| Crystal | Symmetry | Theory | Result |
|---|---|---|---|
| Na2UNp2Se6 | C2/m | r2SCAN+rVV10 | volume per atom 28.4 Å³/atom |
| Nb3W3Ge2Si | P-62m | rMS-RPBEl | ΔHf -0.36 eV per atom |
| Ba2ZnS3 | Pnma | r2SCAN+rVV10 | average QTAIM atomic volume of Ba 26.3 Å³; average QTAIM atomic volume of Zn 13.3 Å³; average QTAIM atomic volume of S 30.7 Å³ |
| L21-Ni2TiAl | - | rev-vdW-DF2 | spin contribution to the Ni magnetic moment 0.00 μB |